{"formula": "AcPdBr", "sg": "P-3m1", "xc": "r2SCAN + spin-orbit coupling", "valence spin splitting [meV]": 0.00, "valence spin splitting coefficient α [eV Å]": 0.00, "conduction spin splitting [meV]": 0.00, "conduction spin splitting coefficient α [eV Å]": 0.00}
{"formula": "C15H17N3O2", "sg": "P21", "xc": "r2SCAN + spin-orbit coupling", "valence spin splitting [meV]": 0.00, "conduction spin splitting [meV]": 0.00}